{"formula": "C8H8Cl4N4Zn", "sg": "Cmcm, #63", "xc": "r2SCAN+rVV10", "electron density-of-states effective mass [m₀]": 8.1, "effective density of states at the conduction band edge at 300 K [cm^-3]": 5.8e+20, "CB1–CB2 separation [eV]": 0.11, "effective hole mass [m₀]": 2.7, "valence-band density-of-states effective mass [m₀]": 3.3, "300 K effective density of valence-band states NV [cm^-3]": 1.5e+20}